{"compound": "thoreaulite (Ta₂SnO₆)", "system": "p-type transport", "method": "r2SCAN + spin-orbit coupling", "thermoelectric power at 600 K and a carrier density of 1e+18 cm⁻³ [μV/K]": 649, "thermoelectric power at 600 K and a carrier density of 1e+19 cm⁻³ [μV/K]": 451, "thermoelectric power at 600 K and a carrier density of 1e+20 cm⁻³ [μV/K]": 255, "thermoelectric power at 600 K and a carrier density of 1e+21 cm⁻³ [μV/K]": 83}
{"compound": "Hf2TiN3", "space_group": "P63mc", "method": "r²SCAN", "density [g/cm3]": 11.31, "energy above the lowest-energy combination of other phases [meV atom⁻¹]": 48, "cohesion energy [eV per atom]": 7.17, "density of states at the Fermi level [per eV per atom]": 0.38}
{"compound": "Ni₂GeSe₄", "space_group": "Pnma", "method": "r²SCAN", "selenium 4p band centre (filled states only, valence band top at zero) [eV]": -3.23}
{"compound": "CaBaS₂", "space_group": "P4/nmm", "method": "HSE06", "calculated lowest direct bandgap [eV]": 3.04, "calculated band gap in the presence of spin-orbit coupling [eV]": 3.00}
{"compound": "Zr₂N₂Te", "space_group": "P6₃/mmc", "system": "(0001) plane strained biaxially by -2%", "method": "MS-PBEl", "density of states within about 0.2 eV of the Fermi energy [states/eV per atom]": 0.112, "ΔE vs. the undeformed cell [meV atom⁻¹]": 12.72, "⟨σ∥⟩ (tension positive) [GPa]": -6.161}
{"compound": "CuPt₄Ca₂Si₃", "space_group": "P4̄m2", "method": "r²SCAN", "interband ε2 at 0.5 eV": 67, "interband ε2 at 0.75 eV": 47, "interband ε2 at 1 eV": 30, "interband ε2 at 1.25 eV": 23, "interband ε2 at 1.5 eV": 21, "interband ε2 at 2 eV": 12}
{"compound": "tetragonal Na3SbS4", "space_group": "P-421c", "method": "r²SCAN", "one-dimensional rms displacement of Na atoms at 0 K [Å]": 0.086, "one-dimensional rms displacement of Sb atoms at 0 K [Å]": 0.041, "one-dimensional rms displacement of S atoms at 0 K [Å]": 0.063}
{"compound": "AgAlTeSe", "space_group": "I212121", "system": "Se on Te's site, in the growth that favours it most", "method": "r2SCAN+rVV10 with HSE06 band edges", "defect formation energy E^f for a mid-gap Fermi level [eV]": 0.08}